| formula | space group | case | functional | remark | result |
|---|---|---|---|---|---|
| HfZrCo₂H₆ | Amm2, #38 | - | DFT-r2SCAN | - | states at the Fermi level 0.27 per eV per atom |
| NdAl3(BO3)4 | R32 | - | r2SCAN shifted to the HSE06 gap | 4f levels left out | onset of direct absorption at 1 per μm 7.26 eV; calculated onset above band gap 0.13 eV; onset of direct absorption at 10 per μm 8.14 eV; direct absorption at 589 nm 0.00 per μm; efficiency of an ideal solar cell 0.5 μm thick by direct absorption 0.0 % |
| InAs₂O₆ | P2₁/c, #14 | - | DFT-HSE06 | - | energy of formation -1.4 eV/atom |
| Ti₆AlSb | Pm3̄, #200 | - | DFT-PBEsol | - | volume 17 Å³/atom |
| Mg₄NiMn₃O₈ | R3̄m, #166 | - | r2SCAN+U | - | shear modulus 100 GPa; Young's modulus 250 GPa |
| LiTa₃O₈ | C2/c, #15 | N substituting for O, 8f position, fractional coordinates 0.12, 0.2, 0.6, synthesis conditions most favouring the defect | r2SCAN with HSE06 band edges | - | formation energy with Fermi level at valence band top (charge +3) -2.64 eV; formation energy with Fermi level at valence band top (charge +2) -1.09 eV; formation energy with Fermi level at valence band top (charge 0) 2.65 eV; formation energy with Fermi level at valence band top (charge -1) 4.52 eV |
| Mg3HgSe4 | P-43m | N on Se's site | r2SCAN+rVV10 with HSE06 band edges | further charges may be stable | unpaired electrons (charge +3) 0.00; unpaired electrons (charge +1) 0.00; unpaired electrons (charge 0) 1; unpaired electrons (charge -1) 0.00 |
| TiV₂MoO₆ | R3, #146 | - | r2SCAN+U and HSE06 | signs depend on the cell's orientation | piezoelectric stress coefficient (e11) 0.47 C/m²; piezoelectric stress coefficient (e14) 0.89 C/m²; piezoelectric stress coefficient (e15) -1.55 C/m²; piezoelectric stress coefficient (e22) -0.59 C/m²; piezoelectric stress coefficient (e31) 0.10 C/m²; piezoelectric stress coefficient (e33) -0.05 C/m² |
| Sc4AgIn3 | P4/mmm | - | DFT-r2SCAN | - | field gradient Vzz (Ag) 5.91 ×10²¹ V/m²; field gradient's asymmetry (Ag) 0.00 |
| Na₂CuMnI₆ | R3, #146 | - | r2SCAN+U+rVV10 | - | calculated band gap 0.0 eV |
| Rb₂TeS₂ | Cmc2₁, #36 | - | DFT (LDA) | - | energy of formation -0.9 eV/atom |
| La₂YMgFe | P4/mmm, #123 | - | DFT-r2SCAN | - | field gradient Vzz (Mg) -0.15 ×10²¹ V/m²; field gradient's asymmetry (Mg) 0.00; quadrupole coupling size (Mg) 0.741 MHz; highest NQR line (Mg) 0.222 MHz; field gradient Vzz (Fe) -4.96 ×10²¹ V/m²; field gradient's asymmetry (Fe) 0.00 |